Formula; Symmetry; Theory; Result
Ir₃Ti₂Zr₃; P6₃/mcm; r²SCAN; "4d orbital population per Zr atom (occupied states) 3.0; occupied Zr 4d band center relative to the Fermi level -2.31 eV; 3d orbital population per Ti atom (occupied states) 2.9; occupied Ti 3d band center relative to the Fermi level -2.01 eV; 5d orbital population per Ir atom (occupied states) 7.9; occupied Ir 5d band center relative to the Fermi level -3.31 eV"
Sr₃Tl₂Br₈; C2/m; r2SCAN+rVV10; "6s orbital population per Tl atom (occupied states) 2.0; occupied Tl 6s band centre relative to the VBM -3.10 eV; 6p orbital population per Tl atom (occupied states) 0.7; 4p orbital population per Br atom (occupied states) 5.7; occupied Br 4p band centre relative to the VBM -1.34 eV"
Ti₁₃Te₂₄; P1̄; r2SCAN+rVV10; "3d orbital population per Ti atom (occupied states) 2.8; occupied Ti 3d band center relative to the Fermi level -2.37 eV; 5s orbital population per Te atom (occupied states) 1.8; occupied Te 5s band center relative to the Fermi level -11.38 eV; 5p orbital population per Te atom (occupied states) 4.4; occupied Te 5p band center relative to the Fermi level -3.02 eV"
CsAcHgTe3; Cmcm; r2SCAN+rVV10; "5p orbital population per Cs atom (occupied states) 6.0; occupied Cs 5p band centre relative to the VBM -8.19 eV; 5d orbital population per Hg atom (occupied states) 9.9; occupied Hg 5d band centre relative to the VBM -6.65 eV; 6d orbital population per Ac atom (occupied states) 1.9; 5f orbital population per Ac atom (occupied states) 0.5"